Y4As2S3 (space group P-6m2, No. 187) by DFT (r2SCAN) → unit cell volume (Z = 1) 230.4 Å³
Na3AgGeTe4 (space group P-43n) by r2SCAN+rVV10 → unit cell volume (72 atoms) 2176 Å³
ReP3 (space group Pnma, No. 62) by DFT (r2SCAN) → unit cell volume (Z = 4) 248.3 Å³
Cu3NaO4 (space group Pm-3n, No. 223) by DFT (r2SCAN) → unit cell volume (16 atoms) 157.8 Å³
RuMnLaP2 (space group I-4m2, No. 119) by DFT-PBEsol → unit cell volume 162.1 Å³, number of formula units Z 2
AgNaB2H8 (space group P3m1, No. 156) by DFT-PBEsol → unit cell volume 132.5 Å³, number of atoms in the cell 12
Zn3CuBa (space group Pm-3m, No. 221) by DFT (r2SCAN) → unit cell volume 109.0 Å³, number of formula units Z 1
Hg3MgTe4 (space group Pm, No. 6) by SevenNet-0+D3(BJ) (machine-learned potential) → unit cell volume 277.5 Å³, number of formula units Z 1
NaHS (space group Cmme, No. 67) by r2SCAN+D3(BJ) → unit cell volume 218.6 Å³, number of atoms in the cell 12
Ge3SSe2Te3 (space group P3m1, No. 156) by rev-vdW-DF2 → unit cell volume 220.9 Å³, number of atoms in the cell 9
VTaC2 (space group P2/m) by DFT (LDA) → unit cell volume 117.2 Å³, number of formula units Z 3
CdCaOS (space group P6_3mc, No. 186) by DFT (r2SCAN) → unit cell volume 156.8 Å³, number of atoms in the cell 8, volume per atom 19.60 Å³
pyrargyrite (Ag3SbS3) (space group R3c) by DFT (r2SCAN) → unit cell volume (hexagonal axes, Z = 6) 958.4 Å³
α-SnSe (space group Pnma, No. 62) by vdW-DF3-opt2 → unit cell volume 216.2 Å³, number of atoms in the cell 8
GaCoSc (space group P-62m, No. 189) by DFT (r2SCAN) → unit cell volume (9 atoms) 138.8 Å³
Ti2SiGe (space group P-6m2, No. 187) by DFT (r2SCAN) → unit cell volume 69.99 Å³, number of formula units Z 1
Hf3Bi2Lu2S12 (space group P1, No. 1) by r2SCAN+rVV10 → unit cell volume (Z = 1) 462.3 Å³
Ir2NiSi2 (space group C2/m, No. 12) by hybrid DFT (HSE06) → unit cell volume 132.9 Å³, number of atoms in the cell 10, volume per atom 13.29 Å³
Be2W2C3 (space group P6_3/mmc, No. 194) by hybrid DFT (HSE06) → unit cell volume 120.7 Å³, number of atoms in the cell 14
RhAs2 (space group P2_1/c, No. 14) by DFT (r2SCAN) → unit cell volume 209.6 Å³, number of atoms in the cell 12, volume per atom 17.47 Å³
Sn3Ni3Sb (space group Cm, No. 8) by SevenNet-0 (machine-learned potential) → unit cell volume (14 atoms) 256.7 Å³
Ruddlesden-Popper Ba2PbO4 (space group I4/mmm) by DFT-PBE → unit cell volume 255.9 Å³, number of atoms in the cell 14, volume per atom 18.28 Å³
AuCo4Lu (space group F-43m, No. 216) by MACE-MPA-0 (machine-learned potential) → unit cell volume (Z = 4) 334.6 Å³
In3AsSb2 (space group P3m1, No. 156) by BLYP+D3 → unit cell volume (12 atoms) 416.5 Å³